At the r2SCAN level, AuSnF (C2, no. 5) shows a states at the Fermi level per eV per atom of its element (Au 5d) of 0.076, a states at the Fermi level per eV per atom of its element (Sn 5s) of 0.039, a states at the Fermi level per eV per atom of its element (Sn 5p) of 0.34 and a states at the Fermi level per eV per atom of its element (F 2p) of 0.028.
At the r2SCAN level, La2W2O7(TeO3)2 (P-1, no. 2) shows a volume of 14.4 Å³/atom.
At the r²SCAN+U shifted to the HSE06 gap level, CsLiCeCl5 (C2/c, no. 15) shows an onset of direct absorption at 1 per μm of 6.20 eV, a theoretical onset above band gap of 1.38 eV, an onset of direct absorption at 10 per μm of 7.80 eV, a direct absorption at 589 nm of 0.00 per μm and an efficiency of an ideal solar cell 0.5 μm thick by direct absorption of 0.0 %.
At the EAM (force field) level, WCo3 (Pm-3n, no. 223) shows an elastic constant C11 of 351.1 GPa, an elastic constant C12 of 109.0 GPa and an elastic constant C44 of -11.73 GPa.
According to r²SCAN with HSE06 band edges, O_Bi in Ti2Ni2AlBi (I-42d, no. 122) has a zero phonon line (hole capture at charge 0) of 0.43 eV, a relaxation energy (hole capture at charge 0) of 0.09 eV, an emission peak if radiative (hole capture at charge 0) of 0.35 eV and an emission width at 300 K (hole capture at charge 0) of 0.16 eV.
At the HSE06 + SOC level, mobile holes (h⁺) in NASICON-type RbSn2(PO4)3 (remark: The holes are so heavy that they may hop rather than move in bands, which the calculation assumes) shows a Seebeck coefficient at 600 K (doping 1e+18 per cm³) of 829 μV/K, a Seebeck coefficient at 600 K (doping 1e+19 per cm³) of 631 μV/K, a Seebeck coefficient at 600 K (doping 1e+20 per cm³) of 432 μV/K and a Seebeck coefficient at 600 K (doping 1e+21 per cm³) of 232 μV/K.
According to r2SCAN, Mo4TcSi3 (I4/mcm, no. 140) has a volume of 14.0 Å³/atom.
According to r2SCAN, neutral V_Lu in Lu6IrO12 (R-3, no. 148) (Lu-rich) has a formation energy of 13.39 eV.
At the r²SCAN+rVV10 level, AlBS3 (Cmc21, no. 36) (at 600 K) shows a median speed (heat carriers along the best direction) of 3.3 km/s and a median lifetime (heat carriers along the best direction) of 4.3 ps.
At the r²SCAN + SOC level, holes in BaZnO2 (P3121) shows a highest power factor over relaxation time (300 K) of 10 ×10¹⁰ W/(m K² s), a highest power factor over relaxation time (600 K) of 18 ×10¹⁰ W/(m K² s) and a highest power factor over relaxation time (900 K) of 20 ×10¹⁰ W/(m K² s).
According to r2SCAN, Zr3NiRhPtAl3 (P-6, no. 174) has a unscreened plasma energy of free electrons of 3.21 eV, a least unscreened plasma energy over polarisations of 1.17 eV, a lowest plasmon of 16.63 eV, a sunlight absorbed by an opaque piece of 43 %, a daylight through a 10 nm film of 17 % and a width of hyperbolic range of 0.46 eV.
At the r2SCAN level, Y3ZnGa12 (P4/mmm, no. 123) shows a permittivity at 633 nm (ε1) of -25 and a permittivity at 633 nm (ε2) of 36.
At the r2SCAN level, AgVS2 (C2/m, no. 12) shows an energy above hull of 13 meV/atom, a cohesive energy of 4.17 eV/atom and a density of 5.04 g/cm³.
At the r2SCAN level, TaRh (Pmma, no. 51) shows a theoretical band gap of 0.00 eV. Experimentally, TaRh (phase not stated) has a band gap of 0 eV (a metal, no gap).
According to MACE-MPA-0 (machine-learned potential), KLiCdS2 (P2/c, no. 13) (remark: without LO-TO splitting) has a highest zone-center phonon of 625 cm-1.
According to r²SCAN+rVV10, C14H14Cl2CoN4 (P21, no. 4) has a magnetic moment of 0.09 μB/atom.
According to rev-vdW-DF2, BaCuSn3 (I4mm, no. 107) (remark: doubtful) has a density of states within about 0.4 eV of the Fermi level of 0.296 states/eV per atom.
According to MACE-MPA-0 (machine-learned potential), LiFeSn2O6 (R3) (remark: not the ground state) has a lowest optical phonon at the zone centre (negative if imaginary) of 130.1 cm⁻¹.
At the r²SCAN+U level, Yb2CoIrO6 (C2/m, no. 12) shows a spin polarisation at Fermi level of -100 %.
According to PBEsol, AuBiF4 (I41/amd, no. 141) has a formation energy of -1.58 eV/atom.
According to r²SCAN + SOC, mobile holes (h⁺) in BaSrMgP2 (Cmc21, no. 36) has a Seebeck coefficient at 300 K (doping 1e+18 per cm³) of 488 μV/K, a Seebeck coefficient at 300 K (doping 1e+19 per cm³) of 294 μV/K, a Seebeck coefficient at 300 K (doping 1e+20 per cm³) of 129 μV/K and a Seebeck coefficient at 300 K (doping 1e+21 per cm³) of 56 μV/K.
According to r²SCAN + SOC, Ba2BiInS5 (Cmc21) has a undoped Seebeck coefficient (900 K) of -178 μV/K.
At the r2SCAN level, CaAu2Ga2 (I4/mmm, no. 139) shows a theoretical band gap with spin-orbit coupling of 0.00 eV.
At the PBEsol level, Rh2NiSb (I4/mmm) shows a longitudinal speed of sound in a polycrystal of 5.333 km/s, a transverse speed of sound in a polycrystal of 2.588 km/s and an elastic Debye temperature of 358.1 K.
At the r2SCAN level, cesium praseodymium sulfate (Pnna, no. 52) (remark: 4f levels left out) shows an energy above hull of 0.0 meV/atom and a density of 4.13 g/cm³. In the lab, it shows a density of 4.236 g/cm³ (orthorhombic, single crystal, X-ray density).
According to HSE06, CaYCuZn (F-43m) (remark: without LO-TO splitting) has a highest zone-center phonon of 201 cm-1.
At the PBEsol level, Cd5Zn2Se2Te5 (R3m, no. 160) shows a theoretical band gap of 0.21 eV.
At the HSE06 + SOC level, mobile holes (h⁺) in barium trisulfide (P21212, no. 18) shows a highest power factor over relaxation time (300 K) of 13 ×10¹⁰ W/(m K² s), a highest power factor over relaxation time (600 K) of 21 ×10¹⁰ W/(m K² s) and a highest power factor over relaxation time (900 K) of 21 ×10¹⁰ W/(m K² s).
According to PBEsol, Ba2CuO2Br (R-3m) has a lowest optical phonon at the zone centre (negative if imaginary) of 43.60 cm⁻¹, a mean lattice thermal conductivity at 300 K of 3.638 W/(m K), a lattice thermal conductivity across the c axis at 300 K of 3.869 W/(m K), a lattice thermal conductivity along the c axis at 300 K of 3.175 W/(m K) and a mean lattice thermal conductivity at 300 K with a single isotope of each element of 3.663 W/(m K).
According to r2SCAN, ordered LaPd2Ga1.5Al0.5 (P-4m2, no. 115) has a colour CIELAB (L*) of 81, a colour CIELAB (a*) of -2, a colour CIELAB (b*) of 13 and a colour CIELAB (C*) of 13.
At the r2SCAN level, ReFeNi2 (Pmma, no. 51) shows a formation energy of -0.02 eV/atom.
At the HSE06 level, the N_B-N_B complex in h-boron nitride (remark: N_B(+2) may not be converged) shows a binding energy (positive if they attract) (Fermi level at the valence band's top) of -1.63 eV.